DFT results

Cu₃Rh₂IrMg₆ [C2/m], external pressure of 6 GPa
functional: HSE06
volume: 14 Å³/atom

InAcO₃ [Pnma]
functional: r2SCAN
volume: 15 Å³/atom

Zr₂AsN [P6₃/mmc]
functional: r2SCAN
volume: 16 Å³/atom

Sn₂CuY [P4/nmm]
functional: r2SCAN
volume: 22 Å³/atom